Simulation summary

- C2 Ge1 Nb4 (space group No. 63): DFT-r2SCAN unit cell volume (28 atoms) 389.8 Å³, volume per atom 13.92 Å³
- Sc4GeSe3 (space group Cmmm): DFT-PBEsol conventional cell volume (16 atoms) 318.7 Å³, volume per atom 19.92 Å³
- La1 Mg6 Sc1 (space group No. 123): WC unit cell volume (8 atoms) 191.6 Å³
- C3 Ca1 Zr5 (space group No. 13): DFT-r2SCAN conventional cell volume (Z = 8) 1347 Å³, volume per atom 18.71 Å³
- Br1 N1 Nb1 (space group No. 65): DFT-PBE volume of the unit cell (12 atoms) 210.1 Å³
- Ge: DFT-r2SCAN conventional cell volume 183.3 Å³, number of atoms in the cell 8
- Mo5 N6 Nb1 (space group No. 12): DFT-r2SCAN volume of the conventional unit cell (24 atoms) 243.4 Å³, volume per atom 10.14 Å³
- Pd1 Ru1 Si2 (space group No. 99): DFT-r2SCAN unit cell volume (Z = 1) 54.54 Å³
- β-Si3N4 (space group No. 176): PET-OMat-S+D3(BJ) (machine-learned potential) cell volume V 146.1 Å³, number of formula units Z 2
- Al1 Na1 Ni2 O6 (space group No. 12): DFT-r2SCAN cell volume V (Z = 2) 225.6 Å³
- zincblende ZnS: r²SCAN+D3(BJ) cell volume V (8 atoms) 154.1 Å³
- Au1 Pd4 Zn2 Zr1 (space group No. 166): SevenNet-l3i5 (machine-learned potential) unit cell volume (hexagonal axes) 390.6 Å³, number of atoms in the cell 24, volume per atom 16.27 Å³
- Hf1 Nb1 Si4 Zr2 (space group No. 6): PET-OMat-S (machine-learned potential) cell volume V 135.9 Å³, number of atoms in the cell 8
- Na1 O2 (space group No. 136): PW91 unit cell volume 81.75 Å³, number of formula units Z 2
- Cu1 Pd6 Rh1 (space group No. 123): DFT-r2SCAN unit cell volume (8 atoms) 115.8 Å³
- Nb2SeS (space group P-6m2): DFT-PBE unit cell volume (4 atoms) 67.05 Å³
- Zr2CoAl3 (space group R-3m): DFT-r2SCAN cell volume V (hexagonal axes, Z = 3) 300.6 Å³
- Ag4 Cd2 Ge2 S1 Se1 Te6 (space group No. 6): DFT-r2SCAN cell volume V 484.3 Å³, number of formula units Z 1
- LiMn6Ga2Ge4 (space group P6/mmm): DFT-PBE unit cell volume 186.8 Å³, number of formula units Z 1
- Ga1 H1 Na1 (space group No. 166): DFT-r2SCAN volume of the conventional unit cell (hexagonal axes, 18 atoms) 305.3 Å³
- Ba3HfTi2P6 (space group C2/m): DFT-PBEsol cell volume V 536.6 Å³, number of formula units Z 2
- F2 Ge1 (space group No. 62): DFT-PBEsol (remark: doubtful) conventional cell volume (Z = 4) 183.1 Å³, volume per atom 15.26 Å³
- Hg1 Se1 Te1 Zn1 (space group No. 25): PET-OMat-S+D3(BJ) (machine-learned potential) volume of the unit cell 114.7 Å³, number of formula units Z 1
- F6 Sn1 Ti1 (space group No. 225): DFT-r2SCAN volume of the conventional unit cell 619.5 Å³, number of atoms in the cell 32